According to PBEsol, CsGeI2Br in P4/mmm has a volume of the conventional unit cell of 189.7 Å³ and a number of atoms in the cell of 5. At the r2SCAN level, SnPb2MgSe3S in Pm shows a unit cell volume of 211.1 Å³ and a number of formula units Z of 1. According to r²SCAN+rVV10, Ir2I5Br in Cm has a conventional cell volume (16 atoms) of 509.5 Å³. At the r2SCAN level, BaFeMo2O8 in P-3m1 shows a volume of the unit cell of 202.1 Å³, a number of atoms in the cell of 12 and a volume per atom of 16.84 Å³. At the r²SCAN+D4 level, antimony selenide bromide in P21/m shows a unit-cell volume of 544.3 Å³ and a number of formula units Z of 6. At the SCAN level, δ′-niobium(III) nitride in P63/mmc shows a volume of the unit cell of 43.42 Å³, a number of atoms in the cell of 4 and a volume per atom of 10.85 Å³. According to r2SCAN, AuPdYLa in Amm2 has a conventional cell volume (8 atoms) of 199.6 Å³. According to r²SCANh, InSbSe in P-3m1 has a cell volume V (Z = 2) of 199.0 Å³ and a volume per atom of 33.17 Å³. According to r2SCAN, VTi2C3 in P63/mmc has a unit cell volume of 116.4 Å³, a number of atoms in the cell of 12 and a volume per atom of 9.700 Å³. At the SevenNet-l3i5 (machine-learned potential) level, Ca6SSe3Te2 in C2/m shows a volume of the unit cell (Z = 2) of 672.5 Å³. At the r²SCAN+U level, CoPd3O6 in Cmmm shows a conventional cell volume of 218.8 Å³ and a number of atoms in the cell of 20. At the r²SCAN0+SOC level, Ru3Ti2P2 in R3m shows a volume of the conventional unit cell (hexagonal axes) of 289.3 Å³ and a number of formula units Z of 3.